Task: estimate the r2SCAN+rVV10 result for SnBiAsS [Pmm2].
Answer: interband ε2 (3 eV) 17 and interband ε2 (5 eV) 5.5

Task: estimate the r²SCAN result for RuSm3 [Pnma].
Answer: interband ε2 (0.5 eV) 74, interband ε2 (0.75 eV) 54, interband ε2 (1 eV) 42, interband ε2 (1.25 eV) 29, interband ε2 (1.5 eV) 26 and interband ε2 (2 eV) 23

Q: What does r²SCAN give for AuIn8Y2 [P4/mmm]?
A: The interband ε2 (3 eV) is 12 and the interband ε2 (5 eV) is 4.4.

Q: What does r²SCAN give for NiAgSn6 [R-3]?
A: The interband ε2 (3 eV) is 11 and the interband ε2 (5 eV) is 3.1.

Q: What does r²SCAN give for Zr2BSe [R-3m]?
A: The interband ε2 (0.5 eV) is 0.09, the interband ε2 (0.75 eV) is 3.3, the interband ε2 (1 eV) is 5.5, the interband ε2 (1.25 eV) is 5.7, the interband ε2 (1.5 eV) is 7.9 and the interband ε2 (2 eV) is 10.

Task: estimate the r²SCAN result for CuNi2Ru [P4/mmm].
Answer: interband ε2 (3 eV) 16 and interband ε2 (5 eV) 5.2

Q: What does r²SCAN give for IrMgPtZn [F-43m]?
A: The interband ε2 (0.5 eV) is 18, the interband ε2 (0.75 eV) is 20, the interband ε2 (1 eV) is 21, the interband ε2 (1.25 eV) is 23, the interband ε2 (1.5 eV) is 24 and the interband ε2 (2 eV) is 18.

Task: estimate the r²SCAN result for CuRuSc2 [P4/mmm].
Answer: interband ε2 (0.5 eV) 50, interband ε2 (0.75 eV) 32, interband ε2 (1 eV) 23, interband ε2 (1.25 eV) 17, interband ε2 (1.5 eV) 14 and interband ε2 (2 eV) 14